1. Ba2CuZn2As3 (P63/mmc): hybrid DFT (HSE06) volume of the unit cell (Z = 2) 395.7 Å³, volume per atom 24.73 Å³
2. CuRuF8 (P-1): DFT (r2SCAN) volume of the unit cell (10 atoms) 128.1 Å³
3. Ca2STe (R3m): DFT (PBEsol) volume of the unit cell (hexagonal axes) 430.4 Å³, number of formula units Z 3
4. PdSiGe (Pmn21): hybrid DFT (HSE06) volume of the unit cell 99.03 Å³, number of formula units Z 2
5. TiNbO3N (P1): DFT (r2SCAN) volume of the unit cell (Z = 2) 123.0 Å³
6. PbZnTe2 (Cm): optB88-vdW volume of the unit cell (8 atoms) 277.2 Å³, volume per atom 34.65 Å³
7. Pd5Cu (Cmmm): DFT (PBEsol) volume of the unit cell 168.6 Å³, number of formula units Z 2
8. 1T-GeTe2 (P-3m1): r2SCAN+rVV10 volume of the unit cell 85.17 Å³, number of atoms in the cell 3, volume per atom 28.39 Å³
9. rock salt LaSb: DFT (PBEsol) volume of the unit cell 268.6 Å³, number of formula units Z 4
10. ordered PbS0.5Se0.5 (C2/c): DFT-LDA volume of the unit cell 843.1 Å³, number of atoms in the cell 32
11. MnTiN2 (Pna21): DFT (r2SCAN) volume of the unit cell (16 atoms) 195.7 Å³, volume per atom 12.23 Å³
12. ZrPtSi (Pnma): DFT (PBE) volume of the unit cell 198.6 Å³, number of atoms in the cell 12, volume per atom 16.55 Å³